First-principles data

compound, space group, system, observed, method, remark, result
CsInNpCl6, P312, -, -, r2SCAN+rVV10, -, saturation magnetisation μ_0M_s 0.10 T
MoAu5, Cmmm, -, -, DFT-PBEsol, not the ground state, lowest zone-center optical phonon frequency (negative if imaginary) 69.13 cm⁻¹
Y2Sc2O, P4/mmm, -, -, r2SCAN+rVV10, -, volume 21.6 A^3/atom
Zr3Ru4Ga, P4/mmm, -, -, DFT-r2SCAN, -, partial DOS of Zr 4d states at E_F per eV and Zr atom 0.15; partial DOS of Ru 4d states at E_F per eV and Ru atom 0.21; partial DOS of Ga 4s states at E_F per eV and Ga atom 0.008; partial DOS of Ga 4p states at E_F per eV and Ga atom 0.14
MgPdAg, P6_3/mmc, -, -, DFT-r2SCAN, -, Pd 4d orbital occupancy per atom 9.7; centre of gravity of the occupied Pd 4d states with respect to the Fermi energy -2.86 eV; Ag 4d orbital occupancy per atom 9.9; centre of gravity of the occupied Ag 4d states with respect to the Fermi energy -5.01 eV
FeAuZn6, P4/mmm, -, -, DFT-r2SCAN, -, d ln μ/d ln V of the magnetic moment μ 0.82; bulk modulus under hydrostatic loading 116 GPa
Ag3InF8, P1, -, -, PBEsol+U, -, maximum e_33 over all directions 0.14 C m⁻²; maximum longitudinal piezoelectric strain constant 5.7 pC/N; highest shear-mode piezoelectric charge coefficient 10.2 pC/N; magnitude of the hydrostatic piezoelectric coefficient d_h 1.5 pC/N; maximum longitudinal piezoelectric voltage coefficient g_33* 110 mV m/N; highest thickness coupling coefficient k_t² 0.9 %
B2 GdRh, -, -, a = 3.443 Å (CsCl type), DFT-PBEsol, -, cell parameter a 3.406 Å
TaNi2Al5, I4/mmm, -, -, DFT-r2SCAN, -, elastic modulus c11 281 GPa; elastic modulus c12 73.0 GPa; elastic modulus c13 108 GPa; elastic modulus c33 245 GPa; elastic modulus c44 116 GPa; elastic modulus c66 89.3 GPa
strontium dihydroxide, Pnma, -, -, GW (G0W0 from r2SCAN), -, calculated bandgap 7.33 eV
MgCu5, Cmmm, -, -, DFT-r2SCAN, -, volume 12.4 A^3/atom
Ta2O5-SiO2-HfO2 glass (molar ratio 25:48.8:26.2), -, -, -, r2SCAN+rVV10, a learned potential made the glass, density d 5.62 g/cm³
Fe2Ru3Ir7, Fmmm, -, -, DFT-r2SCAN, -, Fermi-level density of states 0.83 per eV per atom
ZnPb3O4, Pmm2, -, -, DFT-r2SCAN, -, calculated smallest direct gap 2.329 eV
ordered MnSi0.5Ge0.5, P2_1, -, -, PET-OMat-S (machine-learned potential), -, volume 12.6 A^3/atom
ordered Mg0.25Hg0.75Te, P-43m, Ni_Mg, -, r2SCAN+rVV10 with HSE06 band edges, -, ε(0/+) − E_v 0.02 eV; E_c − ε(0/+) 0.74 eV; ε(−/0) − E_v 0.73 eV; E_c − ε(−/0) 0.04 eV
Sb dissolved in Ag, -, -, -, DFT-r2SCAN, -, change in stacking fault energy per unit solute concentration -2.631 mJ/m² per at.%; solute-free stacking fault energy 18.212 mJ/m²; solute relaxation volume 8.054 Å³
CrB-type HfAl, -, -, "density = 8.97 g/cm³ (Bf type, powder, directly measured density)", DFT-r2SCAN, -, shear modulus μ 81.4 GPa; modulus of elasticity in tension 201 GPa; Poisson's ratio (μ) 0.23; ρ_calc 9.09 g/cm³; bulk modulus under hydrostatic loading 124 GPa; universal anisotropic index 0.58
La2Rh5Ge4, Fmmm, -, -, DFT-r2SCAN, -, mean Bader effective charge Q_B of La 1.64 e; mean Bader effective charge Q_B of Rh -0.71 e; mean Bader effective charge Q_B of Ge 0.07 e
KAl5S8, C2/m, -, -, DFT-r2SCAN, -, E above hull 43 meV per atom; atomization energy per atom 4.33 eV per atom; ρ_calc 2.71 g/cm³
Rb2TiP2, Ibam, -, -, r2SCAN+rVV10, -, energy separation between the two highest valence bands 0.83 eV
Hf3Sb2N2, R-3m, -, -, DFT-r2SCAN, -, shear modulus μ 26 GPa; modulus of elasticity in tension 67 GPa
hexagonal magnesium diboride, -, -, -, r2SCAN + spin-orbit coupling, "The undoped crystal's own electrons and holes change the coefficient by 10 μV/K or more up to 10²¹ per cm³ at 300 K, up to 10²¹ at 600 K and up to 10²¹ at 900 K, and the second set's often at heavier doping and lower temperature too. Those values hang on the overlap, and on giving electrons and holes the same relaxation time. r2SCAN can close a real gap. HSE06 gives these bands no gap", intrinsic thermopower at 300 K with a scattering rate proportional to the density of states 1 μV/K; intrinsic thermopower at 600 K with a scattering rate proportional to the density of states 1 μV/K; intrinsic thermopower at 900 K with a scattering rate proportional to the density of states 1 μV/K
TmRh3B, Pm-3m, -, -, DFT-r2SCAN, -, scattering efficiency of the strongest Raman line 0 ×10⁻⁹ per cm per sr; total Raman scattering efficiency 0 ×10⁻⁹ per cm per sr